First-principles data

Q: What does r²SCAN give for Y2Ga3Si2 (C2/m)?
A: The reflectance (450 nm) is 61 %, the reflectance (550 nm) is 61 %, the reflectance (633 nm) is 61 % and the reflectance (650 nm) is 61 %.

Task: estimate the r²SCAN result for Sc2Sn5 (Pmmn).
Answer: reflectance (450 nm) 60 %, reflectance (550 nm) 62 %, reflectance (633 nm) 65 % and reflectance (650 nm) 65 %

Task: estimate the r²SCAN result for Sn₄GaPt₃Sr₂ (P4̄m2, #115).
Answer: reflectance (450 nm) 43 %, reflectance (550 nm) 59 %, reflectance (633 nm) 63 % and reflectance (650 nm) 64 %

Q: What does r²SCAN give for In₂Ru (P4/mmm, #123)?
A: The reflectance (450 nm) is 29 %, the reflectance (550 nm) is 30 %, the reflectance (633 nm) is 36 % and the reflectance (650 nm) is 37 %.

Task: estimate the r²SCAN result for Al₃Zn₄AuY₂ (P4̄m2, #115).
Answer: reflectance (450 nm) 49 %, reflectance (550 nm) 52 %, reflectance (633 nm) 51 % and reflectance (650 nm) 52 %

Task: estimate the r²SCAN result for Al₆Zr₅Sc (Immm, #71).
Answer: reflectance (450 nm) 48 %, reflectance (550 nm) 49 %, reflectance (633 nm) 51 % and reflectance (650 nm) 51 %

Task: estimate the r²SCAN+rVV10 result for AgLa₃N (Cmcm, #63).
Answer: reflectance (450 nm) 39 %, reflectance (550 nm) 52 %, reflectance (633 nm) 58 % and reflectance (650 nm) 59 %

Q: What does r²SCAN give for CdCu₂Nd₂ (Cmmm, #65)?
A: The reflectance (450 nm) is 43 %, the reflectance (550 nm) is 53 %, the reflectance (633 nm) is 60 % and the reflectance (650 nm) is 61 %.

Q: What does r²SCAN give for MnWVTi (F4̄3m, #216)?
A: The reflectance (450 nm) is 58 %, the reflectance (550 nm) is 61 %, the reflectance (633 nm) is 58 % and the reflectance (650 nm) is 57 %.

Task: estimate the r²SCAN result for ScCa₂S₃ (P3̄m1, #164).
Answer: reflectance (450 nm) 12 %, reflectance (550 nm) 4 %, reflectance (633 nm) 15 % and reflectance (650 nm) 17 %

Task: estimate the r²SCAN result for Au₅Y (F4̄3m, #216).
Answer: reflectance (450 nm) 60 %, reflectance (550 nm) 56 %, reflectance (633 nm) 55 % and reflectance (650 nm) 56 %

Q: What does r²SCAN give for AlAuCa (P6̄2m, #189)?
A: The reflectance (450 nm) is 55 %, the reflectance (550 nm) is 58 %, the reflectance (633 nm) is 50 % and the reflectance (650 nm) is 52 %.

Q: What does r²SCAN+rVV10 give for Bi₂InCs₂ (C2/m, #12)?
A: The reflectance (450 nm) is 37 %, the reflectance (550 nm) is 35 %, the reflectance (633 nm) is 35 % and the reflectance (650 nm) is 36 %.

Q: What does r²SCAN give for Fe₄ZrP₂ (P4₂/mnm, #136)?
A: The reflectance (450 nm) is 51 %, the reflectance (550 nm) is 50 %, the reflectance (633 nm) is 51 % and the reflectance (650 nm) is 52 %.

Task: estimate the r²SCAN result for PtMg₂LaSi (I4mm, #107).
Answer: reflectance (450 nm) 53 %, reflectance (550 nm) 59 %, reflectance (633 nm) 62 % and reflectance (650 nm) 62 %

Task: estimate the r²SCAN+rVV10 result for 1T-SiTe₂.
Answer: reflectance (450 nm) 37 %, reflectance (550 nm) 34 %, reflectance (633 nm) 38 % and reflectance (650 nm) 37 %

Task: estimate the r²SCAN result for Zn₂AgPd (P2/m, #10).
Answer: reflectance (450 nm) 46 %, reflectance (550 nm) 74 %, reflectance (633 nm) 85 % and reflectance (650 nm) 87 %

Task: estimate the r²SCAN result for Al₃Ir (P6₃/mmc, #194).
Answer: reflectance (450 nm) 38 %, reflectance (550 nm) 38 %, reflectance (633 nm) 38 % and reflectance (650 nm) 38 %

Q: What does r²SCAN give for NiNb₃C (Cmcm, #63)?
A: The reflectance (450 nm) is 48 %, the reflectance (550 nm) is 52 %, the reflectance (633 nm) is 59 % and the reflectance (650 nm) is 60 %.

Task: estimate the r²SCAN+U result for Cr₃CsF₉ (P6/mmm, #191).
Answer: reflectance (450 nm) 4 %, reflectance (550 nm) 16 %, reflectance (633 nm) 30 % and reflectance (650 nm) 30 %

Q: What does r²SCAN give for MgHf2C (R-3m)?
A: The reflectance (450 nm) is 52 %, the reflectance (550 nm) is 51 %, the reflectance (633 nm) is 55 % and the reflectance (650 nm) is 55 %.

Task: estimate the r²SCAN result for Pt₁₀Mg₅Si₁₆ (F4̄3m, #216).
Answer: reflectance (450 nm) 50 %, reflectance (550 nm) 45 %, reflectance (633 nm) 46 % and reflectance (650 nm) 47 %

Q: What does r²SCAN give for Zn₂Rh₅Ti (I4/mmm, #139)?
A: The reflectance (450 nm) is 68 %, the reflectance (550 nm) is 67 %, the reflectance (633 nm) is 66 % and the reflectance (650 nm) is 66 %.

Q: What does r²SCAN give for Pd₃Sr₂Sb (R3̄m, #166)?
A: The reflectance (450 nm) is 48 %, the reflectance (550 nm) is 54 %, the reflectance (633 nm) is 53 % and the reflectance (650 nm) is 52 %.

Q: What does r²SCAN give for Ga₄ZrHf₂ (I4/mmm, #139)?
A: The reflectance (450 nm) is 51 %, the reflectance (550 nm) is 47 %, the reflectance (633 nm) is 50 % and the reflectance (650 nm) is 50 %.

Task: estimate the r²SCAN+rVV10 result for TeSe (Pmmn, #59).
Answer: reflectance (450 nm) 36 %, reflectance (550 nm) 42 %, reflectance (633 nm) 41 % and reflectance (650 nm) 41 %

Q: What does r²SCAN give for Pt₅IrTi₂ (Pbam, #55)?
A: The reflectance (450 nm) is 67 %, the reflectance (550 nm) is 61 %, the reflectance (633 nm) is 61 % and the reflectance (650 nm) is 60 %.

Q: What does r²SCAN give for Ga₂Nb₂Ti₃ (R3̄m, #166)?
A: The reflectance (450 nm) is 52 %, the reflectance (550 nm) is 58 %, the reflectance (633 nm) is 57 % and the reflectance (650 nm) is 58 %.

Q: What does r²SCAN+rVV10 give for Ti₂AsSe₆ (C2/m, #12)?
A: The reflectance (450 nm) is 30 %, the reflectance (550 nm) is 34 %, the reflectance (633 nm) is 36 % and the reflectance (650 nm) is 36 %.

Task: estimate the r²SCAN+rVV10 result for Hf₂KTe₄ (C2/m, #12).
Answer: reflectance (450 nm) 18 %, reflectance (550 nm) 27 %, reflectance (633 nm) 34 % and reflectance (650 nm) 36 %

Task: estimate the r²SCAN result for InPd₉Zr₂ (P4/mmm, #123).
Answer: reflectance (450 nm) 65 %, reflectance (550 nm) 63 %, reflectance (633 nm) 60 % and reflectance (650 nm) 60 %

Q: What does r²SCAN+rVV10 give for Al₂LaBa₂As₄ (C2/m, #12)?
A: The reflectance (450 nm) is 34 %, the reflectance (550 nm) is 32 %, the reflectance (633 nm) is 31 % and the reflectance (650 nm) is 30 %.